At the r²SCAN with spin-orbit coupling in second variation level, CuAl2-type FeGe2 shows an orbital magnetic moment of the most magnetic atom (r2SCAN) of 0.048 μ_B.